{"formula": "RhTa8", "sg": "I4/mmm", "xc": "PET-OMat-S (machine-learned potential)", "volume of the conventional unit cell [Å³]": 319.1, "number of atoms in the cell": 18}
{"formula": "AsRuZn", "sg": "P4/nmm", "xc": "HSE06 hybrid DFT", "volume of the conventional unit cell (Z = 2) [Å³]": 94.76, "volume per atom [Å³]": 15.79}
{"formula": "In17GaAl18P36", "sg": "Pm", "xc": "r2SCANh", "volume of the conventional unit cell (Z = 1) [Å³]": 1634, "volume per atom [Å³]": 22.69}
{"formula": "MgO5Zn4", "sg": "I-4", "xc": "MACE-MPA-0 (machine-learned potential)", "volume of the conventional unit cell [Å³]": 247.2, "number of formula units Z": 2}